[r²SCAN] Pr2Ni3Si5 [Ibam]: r2SCAN plasma frequency = 3.32 eV, ρ(300 K) for 8 nm × 8 nm wire from r2SCAN = 37.8 μΩ-cm, phonon contribution to the resistivity at 77 K (Ziman formula, r2SCAN meta-GGA) = 2.90 μΩ-cm, Drude mean free time of electrons at 300 K from the r2SCAN functional = 18.3 fs, phonon-limited temperature coefficient of resistivity α (r2SCAN, 300 K) = 0.389 % per K, resistivity anisotropy ρ_max/ρ_min (r2SCAN) = 2.01
[r²SCAN] Pd₂SrGe₂ [I4/mmm]: r2SCAN plasma frequency = 5.45 eV, ρ(300 K) for 8 nm × 8 nm wire from r2SCAN = 36.6 μΩ-cm, phonon contribution to the resistivity at 77 K (Ziman formula, r2SCAN meta-GGA) = 6.59 μΩ-cm, Drude mean free time of electrons at 300 K from the r2SCAN functional = 5.3 fs, phonon-limited temperature coefficient of resistivity α (r2SCAN, 300 K) = 0.345 % per K, maximum-to-minimum directional resistivity ratio = 1.37